First-principles data

[r2SCAN+rVV10] monoclinic TlRhNpS3 (space group P2_1/m): E_f = -1.07 eV atom⁻¹
[hybrid DFT (HSE06)] trigonal Sr3Mn2HfO9 (space group P-3m1): size of the largest magnetic moment inside any manganese atomic sphere = 2.56 μB
[DFT (r2SCAN)] Sr5MgGa2 (space group I4/mcm): Ga quadrupolar coupling constant CQ (absolute value) = 25.9 MHz, highest Ga NQR frequency = 13.3 MHz
[r2SCANh] rhombohedral PbY2ZrO6 (space group R3): E_f = -3.27 eV atom⁻¹